Computed values

r2SCAN+rVV10 predicts that rhombohedral SnK4Cl6 in R-3c has an E_hull of 22 meV atom⁻¹, an E_coh of 3.35 eV atom⁻¹, a density ρ of 2.50 g cm⁻³ and a heat of formation with spin-orbit effects included of -1.982 eV atom⁻¹.
r2SCAN+rVV10 gives trigonal LiKICl in P3m1 an E_hull of 92 meV atom⁻¹, an E_coh of 3.14 eV atom⁻¹, a density ρ of 2.65 g cm⁻³ and a heat of formation with spin-orbit effects included of -1.810 eV atom⁻¹.
r2SCAN+U predicts that CUBICON-type VNa3P3O9N has an E_hull of 0.0 meV atom⁻¹ and a density ρ of 2.94 g cm⁻³.
DFT-r2SCAN gives orthorhombic MoPaSc2O8 in Cmmm an E_hull of 72 meV atom⁻¹, an E_coh of 6.87 eV atom⁻¹, a density ρ of 5.98 g cm⁻³ and a heat of formation with spin-orbit effects included of -3.316 eV atom⁻¹.
r2SCAN+U gives monoclinic VCu3Cs2F12 in C2/m an E_hull of 0.0 meV atom⁻¹ and a density ρ of 4.31 g cm⁻³.
r2SCAN+rVV10 predicts that monoclinic ZnPb2O2I2 in C2/m has an E_hull of 52 meV atom⁻¹, an E_coh of 3.49 eV atom⁻¹, a density ρ of 7.61 g cm⁻³ and a heat of formation with spin-orbit effects included of -1.048 eV atom⁻¹.
r2SCAN+rVV10 predicts that monoclinic Ca2NaSbCl8 in P2/m has an E_hull of 42 meV atom⁻¹, an E_coh of 3.66 eV atom⁻¹, a density ρ of 2.60 g cm⁻³ and a heat of formation with spin-orbit effects included of -2.083 eV atom⁻¹.
r2SCAN+rVV10 predicts that orthorhombic MgK2Br3F in Immm has an E_hull of 59 meV atom⁻¹, an E_coh of 3.56 eV atom⁻¹ and a density ρ of 3.33 g cm⁻³.
r2SCAN+U predicts that monoclinic NpSrBa2O6 in P21/c has an E_hull of 0.0 meV atom⁻¹ and a density ρ of 6.70 g cm⁻³.
r2SCAN+rVV10 predicts that monoclinic AuBa8N2 in C2/m has an E_hull of 45 meV atom⁻¹, an E_coh of 3.29 eV atom⁻¹, a density ρ of 3.89 g cm⁻³ and a heat of formation with spin-orbit effects included of -0.445 eV atom⁻¹.
DFT-r2SCAN predicts that trigonal Ir2BiO6 in P-31m has an E_hull of 66 meV atom⁻¹, an E_coh of 4.68 eV atom⁻¹, a density ρ of 9.91 g cm⁻³ and a heat of formation with spin-orbit effects included of -0.924 eV atom⁻¹.
DFT-r2SCAN gives cubic TcHfBa2O6 in Fm-3m an E_hull of 0.0 meV atom⁻¹, an E_coh of 6.41 eV atom⁻¹, a density ρ of 7.76 g cm⁻³ and a heat of formation with spin-orbit effects included of -3.035 eV atom⁻¹.
r2SCAN+rVV10 gives rhombohedral UAgAc2S6 in R3 an E_hull of 88 meV atom⁻¹, an E_coh of 5.34 eV atom⁻¹, a density ρ of 6.38 g cm⁻³ and a heat of formation with spin-orbit effects included of -1.818 eV atom⁻¹.
r2SCAN+rVV10 gives trigonal ReTlNaBr6 in P-31c an E_hull of 60 meV atom⁻¹, an E_coh of 3.08 eV atom⁻¹, a density ρ of 5.06 g cm⁻³ and a heat of formation with spin-orbit effects included of -0.792 eV atom⁻¹.
DFT-r2SCAN predicts that monoclinic Hf2Rb5F13 in C2/m has an E_hull of 2 meV atom⁻¹, an E_coh of 5.01 eV atom⁻¹, a density ρ of 4.55 g cm⁻³ and a heat of formation with spin-orbit effects included of -3.616 eV atom⁻¹.
DFT-r2SCAN predicts that CsGdP4O12 in P21/c has an E_hull of 0.0 meV atom⁻¹, an E_coh of 5.57 eV atom⁻¹ and a density ρ of 4.03 g cm⁻³.
r2SCAN+U+rVV10 gives monoclinic Fe2BaCl8 in C2/c an E_hull of 37 meV atom⁻¹ and a density ρ of 2.68 g cm⁻³.
DFT-r2SCAN gives tetragonal AuAgF4 in I4/mcm an E_hull of 0.0 meV atom⁻¹, an E_coh of 2.92 eV atom⁻¹, a density ρ of 7.17 g cm⁻³ and a heat of formation with spin-orbit effects included of -1.307 eV atom⁻¹.
DFT-r2SCAN predicts that tetragonal AlGaCdS4 in I-4 has an E_hull of 1 meV atom⁻¹, an E_coh of 3.76 eV atom⁻¹ and a density ρ of 3.52 g cm⁻³.
r2SCAN+U gives triclinic VW3P6O24 in P1 an E_hull of 3 meV atom⁻¹ and a density ρ of 4.17 g cm⁻³.
r2SCAN+U predicts that Na2CeYO4 in P2/m has an E_hull of 37 meV atom⁻¹ and a density ρ of 4.79 g cm⁻³.
r2SCAN+rVV10 gives monoclinic NpBrCl2 in Cc an E_hull of 125 meV atom⁻¹, an E_coh of 4.47 eV atom⁻¹, a density ρ of 4.89 g cm⁻³ and a heat of formation with spin-orbit effects included of -2.155 eV atom⁻¹.
r2SCAN+U predicts that rhombohedral V2Ni2BaO8 in R-3 has an E_hull of 0.0 meV atom⁻¹ and a density ρ of 4.88 g cm⁻³.
r2SCAN+rVV10 predicts that BaPbIn2Br6 in R3 has an E_hull of 91 meV atom⁻¹, an E_coh of 3.24 eV atom⁻¹, a density ρ of 5.01 g cm⁻³ and a heat of formation with spin-orbit effects included of -1.260 eV atom⁻¹.